Computed values

r²SCAN run on orthorhombic FeMnGe [Pnma, No. 62] finished: hull distance = 75 meV atom⁻¹, cohesive energy = 4.01 eV/atom, DOS at the Fermi level = 0.48 per eV per atom, band value of the electronic specific heat coefficient = 3.42 mJ/(mol K²), volumetric mass density = 7.85 g/cm3